Computed values

At the r²SCAN and r²SCAN+rVV10 level, tetragonal rubidium tetraphenylborate in I-42m (remark: signs depend on the cell's orientation) shows an electronic term of the EO tensor element r41 of -0.27 pm/V and an electronic term of the EO tensor element r63 of -0.27 pm/V.
At the r²SCAN and r²SCAN+rVV10 level, trigonal SrCl2·6H2O in P321 (remark: signs depend on the cell's orientation) shows an electronic term of the EO tensor element r11 of -0.17 pm/V and an electronic term of the EO tensor element r41 of 0.00 pm/V.